Computed values

| Formula | Symmetry | System | Functional | Remark | Effective mass of electrons [m₀] |
|---|---|---|---|---|---|
| NdCuOTe | P4/nmm | - | r²SCAN | - | 0.89 |
| RaMg₂As₂ | P3̄m1 | - | r²SCAN+rVV10 | - | 0.40 |
| Hg₃TaSe₂F₆ | C2/m | - | r²SCAN+rVV10 | - | 1.50 |
| stibnite (Sb₂S₃) | - | under +1.5% shear between [001] and [010] | TM | - | 0.40 |
| CsKZrCl₆ | P3̄1c | - | r²SCAN+rVV10 | - | 18.00 |
| C₇H₃F₂N | P2₁/m | pressure: 6 GPa | r²SCAN+D3(BJ) | - | 3.56 |
| C7H8Cl2O4 | C2 | at 4 GPa | r²SCAN+D3(BJ)-ATM | - | 4.20 |
| BaSiTeO₆ | P312 | - | r²SCAN | - | 0.59 |
| C₄Te₆ | P2₁/c | - | rVV10 | doubtful | 0.64 |
| C₁₄H₁₄BrNO₂ | Cc | - | r²SCAN+rVV10 | - | 6.10 |
| MgCdO2 | R3m | - | r²SCAN | - | 0.26 |
| Sr₅Al₂Si₂N₈ | Pbcn | - | r²SCAN | - | 1.50 |
| TlMo₂O₂Cl₇ | P1̄ | - | r²SCAN+U+rVV10 | - | 37.00 |
| MoO2 | Fm-3m | - | r²SCAN+U | - | 1.10 |
| Fr2KAsH2F4 | I4/mmm | - | HSE | doubtful | 0.79 |
| TlAcS₂ | R3̄m | - | r²SCAN+rVV10 | - | 0.94 |